DFT results

Sr2Mn2O4Se [Pnma, orthorhombic] (at 600 K) was studied in r²SCAN, where its Λ_median of heat-carrying phonons equals 13 nm, its median speed of heat-carrying phonons equals 2.3 km s⁻¹ and its median lifetime of heat-carrying phonons equals 5.1 ps.
Within r²SCAN, Y3PdAg [R3] is found to have a volume per atom of 25.6 Å³/atom.
Within HSE06 + SOC, electrons in the conduction band of YAl3C3 [P6_3/mmc, hexagonal] is found to have a Seebeck coefficient S at T = 300 K and doping concentration 1e+18 cm⁻³ of -471 uV/K, a Seebeck coefficient S at T = 300 K and doping concentration 1e+19 cm⁻³ of -276 uV/K, a Seebeck coefficient S at T = 300 K and doping concentration 1e+20 cm⁻³ of -108 uV/K and a Seebeck coefficient S at T = 300 K and doping concentration 1e+21 cm⁻³ of -31 uV/K.
RbKCdPb [Ama2, orthorhombic] was studied in r²SCAN, where its calculated Eg equals 0.25 eV.
Within GGA-PBEsol, W2Ru7Co [P3m1] (+6.75% shear strain between [1-100] and [0001]) is found to have a DOS within ~0.2 eV of EF of 0.915 states/eV per atom, a spin polarisation in the vicinity of the Fermi level of -3.01 %, a highest spin moment of any atom of 0.538 Bohr magnetons, a ΔE vs. the undeformed cell of 29.05 meV atom⁻¹ and a shear stress of 9.769 GPa.
KLiPb2S3 [Cm] was studied in HSE12s+SOC, where its calculated Eg equals 1.85 eV.
Zr2VAl3 [R-3m, rhombohedral] (-2.4% uniaxial strain along [0001]) was studied in r²SCAN, where its magnetic moment equals 0.20 μ_B/atom.
Rb3OsSe4 [I4/mmm] was studied in r²SCAN, where its DOS within ~0.2 eV of EF equals 0.540 states/eV per atom, its spin polarisation in the vicinity of the Fermi level equals 0.89 % and its highest spin moment of any atom equals 1.185 Bohr magnetons.
Within r²SCAN, Ba2Cu6As5 [I4/mmm, tetragonal] is found to have an occupation n_5p per Ba atom of 6.0, a centroid of the occupied Ba 5p PDOS (EF = 0) of -13.58 eV, an occupation n_3d per Cu atom of 9.7, a centroid of the occupied Cu 3d PDOS (EF = 0) of -3.10 eV, an occupation n_4s per As atom of 1.8 and a centroid of the occupied As 4s PDOS (EF = 0) of -11.10 eV.
Within r²SCAN, Nb2VS4 [Pnnm] is found to have a largest local moment of 2.11 Bohr magnetons, a magnetization of 0.00 T, a magnitude of the spin polarization at the Fermi level of 0.00 % and a lowest energy among non-FM spin configurations, referenced to FM of -134 meV per magnetic atom.
Within r²SCAN, NiPdAs [P-62m, hexagonal] is found to have a Ni-3d N(EF) per eV per Ni atom of 0.77, a Pd-4d N(EF) per eV per Pd atom of 0.40, an As-4s N(EF) per eV per As atom of 0.11 and an As-4p N(EF) per eV per As atom of 0.47.
Within r²SCAN, EuCu2Al3 [P6/mmm] is found to have a largest local moment of 6.73 Bohr magnetons, a magnetization of 0.00 T, a magnitude of the spin polarization at the Fermi level of 0.00 % and a lowest energy among non-FM spin configurations, referenced to FM of -28 meV per magnetic atom.
Within r²SCAN+U, BaCoO2Br [Cmcm] is found to have a maximum local spin magnetic moment μ_spin within a sphere of 1.74 Bohr magnetons.
Ag2CdSnSe3S [Cm] was studied in r²SCAN+rVV10, where its modulus of elasticity in shear equals 12 GPa and its Young's modulus E equals 33 GPa.
Hole carriers in Hg5SeS4 [P3m1, trigonal] was studied in r²SCAN + SOC (remark: The undoped crystal's own electrons and holes change the coefficient by 10 μV/K or more up to 10¹⁹ per cm³ at 300 K, up to 10²⁰ at 600 K and up to 10²⁰ at 900 K, and the second set's often at heavier doping and lower temperature too. Those values, of which some even have their sign reversed, hang on the gap, and on giving electrons and holes the same relaxation time. r2SCAN can close a real gap), where its Seebeck coefficient S at T = 600 K and doping concentration 1e+18 cm⁻³ equals -87 uV/K, its Seebeck coefficient S at T = 600 K and doping concentration 1e+19 cm⁻³ equals -63 uV/K, its Seebeck coefficient S at T = 600 K and doping concentration 1e+20 cm⁻³ equals 126 uV/K and its Seebeck coefficient S at T = 600 K and doping concentration 1e+21 cm⁻³ equals 75 uV/K.
Within r²SCAN, Sr2Ag2Al [Fdd2] is found to have a principal component of the electric field gradient at the aluminum site of -0.77 ×10²¹ V/m², an EFG asymmetry (Al) of 0.86, a magnitude of e²qQ/h at the Al site of 2.74 MHz and a highest NQR transition frequency for Al of 0.743 MHz.